Simulation summary

CoTa₂F₁₂ (cobalt tantalum fluoride) (space group P-1) by r2SCAN+U+rVV10 → energy above the convex hull 0.0 meV atom⁻¹, calculated density 5.47 g/cc, formation energy with SOC -3.265 eV/atom
Nb-Au compound Nb₃Au₂ (space group I4/mmm), calculated at 300 K by r²SCAN → heat-carrier mean free path (median) 24 nm, median group speed of heat-conducting phonon modes 1.8 km s⁻¹, median relaxation time τ of the heat carriers 13 ps